1. orthorhombic Ba$_3$Al$_2$N$_4$ (No. 52): r²SCAN shear modulus 35 GPa, Young's modulus 92 GPa
2. tetragonal gallium nitride (No. 136): r²SCAN shear modulus 94 GPa, Young's modulus 241 GPa; vs measured: GaN (P63mc): shear modulus = 118 GPa, Young's modulus = 308 GPa (single crystal)
3. rhombohedral Sr$_3$YCrO$_6$ (No. 167): r2SCAN+U shear modulus 69.4 GPa, Young's modulus 173 GPa, lateral contraction ratio ν 0.25, density 5.34 g/cm^3, bulk modulus B 115 GPa, elastic anisotropy index Aᵁ 0.35
4. V2MoN3 (P-62m): r²SCAN shear modulus 258 GPa, Young's modulus 625 GPa
5. orthorhombic CdPt$_3$O$_6$ (No. 65): r²SCAN shear modulus 77 GPa, Young's modulus 207 GPa
6. trigonal lithium barium phosphate (No. 159): r²SCAN shear modulus 21.8 GPa, Young's modulus 59.5 GPa, lateral contraction ratio ν 0.36, density 4.03 g/cm^3, bulk modulus B 72.9 GPa, elastic anisotropy index Aᵁ 6.4
7. monoclinic Sc$_4$SiSe$_3$ (No. 13): r²SCAN shear modulus 53.8 GPa, Young's modulus 133 GPa, lateral contraction ratio ν 0.23, density 4.50 g/cm^3, bulk modulus B 82.5 GPa, elastic anisotropy index Aᵁ 0.42
8. hexagonal La$_2$YCu$_6$ (No. 191): r²SCAN shear modulus 19.2 GPa, Young's modulus 53.1 GPa, lateral contraction ratio ν 0.38, density 6.98 g/cm^3, bulk modulus B 73.2 GPa, elastic anisotropy index Aᵁ 0.28
9. orthorhombic MgCoNi (No. 38): r²SCAN shear modulus 57 GPa, Young's modulus 149 GPa
10. triclinic Cu$_3$Cr$_2$O$_8$ (No. 2): r2SCAN+U shear modulus 34.1 GPa, Young's modulus 89.8 GPa, lateral contraction ratio ν 0.32, density 4.60 g/cm^3, bulk modulus B 75.8 GPa, elastic anisotropy index Aᵁ 1.6
11. LaCu6Ga4 (P-6m2): r²SCAN shear modulus 43.9 GPa, Young's modulus 116 GPa, lateral contraction ratio ν 0.32, density 7.91 g/cm^3, bulk modulus B 110 GPa, elastic anisotropy index Aᵁ 0.40
12. ZnSnO2 (C2/m): r²SCAN shear modulus 15.9 GPa, Young's modulus 43.0 GPa, lateral contraction ratio ν 0.35, density 5.87 g/cm^3, bulk modulus B 38.0 GPa, elastic anisotropy index Aᵁ 6.8
13. rhombohedral YAlCO (No. 166): r²SCAN shear modulus 113 GPa, Young's modulus 275 GPa
14. orthorhombic Sc$_3$B$_3$N (No. 63): PBEsol shear modulus 149 GPa, Young's modulus 349 GPa
15. orthorhombic Co$_2$Pt (No. 62): r²SCAN shear modulus 96.1 GPa, Young's modulus 251 GPa, lateral contraction ratio ν 0.31, density 13.8 g/cm^3, bulk modulus B 219 GPa, elastic anisotropy index Aᵁ 1.2
16. monoclinic Ta$_6$Nb$_3$Ru (No. 11): r²SCAN shear modulus 56 GPa, Young's modulus 154 GPa
17. tetragonal WFeIr$_2$ (No. 139): r²SCAN shear modulus 157 GPa, Young's modulus 403 GPa, lateral contraction ratio ν 0.28, density 18.4 g/cm^3, bulk modulus B 308 GPa, elastic anisotropy index Aᵁ 0.76
18. orthorhombic Sc$_3$Zr (No. 44): r²SCAN shear modulus 38.5 GPa, Young's modulus 96.5 GPa, lateral contraction ratio ν 0.25, density 3.86 g/cm^3, bulk modulus B 65.0 GPa, elastic anisotropy index Aᵁ 0.01
19. PrPd2Ge (Pnma): r²SCAN shear modulus 35.8 GPa, Young's modulus 97.2 GPa, lateral contraction ratio ν 0.36, density 9.10 g/cm^3, bulk modulus B 114 GPa, elastic anisotropy index Aᵁ 0.33
20. tetragonal MnN$_2$ (No. 115): r²SCAN shear modulus 28 GPa, Young's modulus 69 GPa
21. chalcopyrite BeSnAs$_2$: r2SCAN+rVV10 shear modulus 47 GPa, Young's modulus 115 GPa
22. triclinic C$_{22}$H$_{34}$N$_2$Ni$_2$O$_{20}$ (No. 2): r2SCAN+rVV10 shear modulus 12.6 GPa, Young's modulus 33.3 GPa, lateral contraction ratio ν 0.32, density 1.85 g/cm^3, bulk modulus B 22.2 GPa, elastic anisotropy index Aᵁ 4.1
23. tetragonal LaCu$_2$Sb$_2$O$_4$S$_2$ (No. 139): r2SCAN+rVV10 shear modulus 37.4 GPa, Young's modulus 96.2 GPa, lateral contraction ratio ν 0.29, density 6.11 g/cm^3, bulk modulus B 71.5 GPa, elastic anisotropy index Aᵁ 1.2
24. tetragonal NiCu$_5$Au$_4$ (No. 123): r²SCAN shear modulus 37.7 GPa, Young's modulus 105 GPa, lateral contraction ratio ν 0.39, density 14 g/cm^3, bulk modulus B 164 GPa, elastic anisotropy index Aᵁ 3.5